Calculations on InTa$_{3}$S$_{6}$ (space group No. 193) with r²SCAN yield an unscreened intraband plasma energy of 2.67 eV, a lowest unscreened intraband plasma energy over electric-field directions of 0.99 eV, a position of the lowest plasmon resonance of 1.08 eV, a width of the transparent region above the plasmon frequency of 0.84 eV, a total solar absorptance of an opaque surface of 71 % and a luminous transmittance of a 10 nm thick film of 66 %.

With r²SCAN + spin-orbit coupling, we obtain for HfNiSi (space group No. 62) (remark: The undoped crystal's own electrons and holes change the coefficient by 10 μV/K or more up to 10²⁰ per cm³ at 300 K, up to 10²¹ at 600 K and up to 10²¹ at 900 K, and the second set's often at heavier doping and lower temperature too. Those values, of which some even have their sign reversed, hang on the overlap, and on giving electrons and holes the same relaxation time. HSE06 gives these bands no gap) a σ/τ (undoped, 300 K) of 23 ×10¹⁸ per Ω m s, a σ/τ (undoped, 600 K) of 30 ×10¹⁸ per Ω m s and a σ/τ (undoped, 900 K) of 38 ×10¹⁸ per Ω m s.

With r²SCAN+rVV10, we obtain for a RbBr(110)/rhombohedral Al$_{2}$O$_{3}$(01$\bar{1}$2) stack a separation work of 0.467 J/m², a shortest nearest-neighbor distance across the interface of 2.61 Å and an interfacial dipole of -1.16 eV.

Calculations on Fe$_{4}$ZnGa$_{3}$ (space group No. 166) (-2.4% strain along the [1$\bar{1}$00] axis, no transverse cell relaxation) with PET-OMat-S (machine-learned potential) yield a strain energy of 5.891 meV per atom and a σ (uniaxial, tension positive) of -7.242 GPa.

Calculations on Pt(111) on KTaO$_{3}$(110) with r²SCAN+rVV10 yield an interfacial separation of 1.82 Å.

With r²SCAN, we obtain for the (111) surface of C15 CaAl2 (space group Fd-3m) (ending in half a plane of Al over Ca) an E$_{surf}$ of 1.01 J/m².

Calculations on BaPtP (space group P213) with r²SCAN yield a density of electronic states at ε$_{F}$ of 0.31 per eV per atom.

With r²SCAN+rVV10, we obtain for Pd substituting for Ru in RuIr3 (space group I4/mmm) (1 in 8) a density of electronic states g(E) within roughly 0.4 eV on either side of the Fermi level of 0.845 states/eV per atom.

With DD-RSH-CAM, we obtain for Y-site Sn in bixbyite yttrium oxide (Wyck. 8a, frac. coords. 0 0 0) a spectral width of the emission at T = 300 K (h⁺ capture, initial q = -2) of 0.71 eV.

With r²SCAN, we obtain for Eu$_{3}$NbN$_{4}$ (space group No. 42) a minimum niobium–nitrogen bond distance d$_{min}$ of 1.93 Å and a minimum europium–nitrogen bond distance d$_{min}$ of 2.44 Å.

With HSE06 + spin-orbit coupling, we obtain for electrons in Ba2BiSbO6 (space group C2/m) a maximum PF/τ at 300 K of 9.7 ×10¹⁰ W/(m K² s), a maximum PF/τ at 600 K of 32 ×10¹⁰ W/(m K² s) and a maximum PF/τ at 900 K of 54 ×10¹⁰ W/(m K² s).

Calculations on the (001) surface of Si$_{2}$Te$_{3}$ (silicon telluride) (space group No. 8) with r²SCAN yield an E$_{surf}$ of 0.02 J/m².